DFT results

Compound & Space group & System & Functional & Remark & Electron effective mass [electron masses] \\
\hline
zinc silicon nitride (ZnSiN$_{2}$) & P3m1, #156 & - & PBEsol+U & - & 0.27 \\
Ba2ThPoO6 & P21/c & - & DFT (r2SCAN) & - & 0.74 \\
T2-MgAl$_{2}$C$_{2}$ & - & (11$\bar{2}$0)-plane biaxial strain: +1.6%, cell clamped out of plane & PBE+D3(BJ) & - & 0.36 \\
GeSi3 & Pmm2 & - & DFT (r2SCAN) & doubtful & 0.34 \\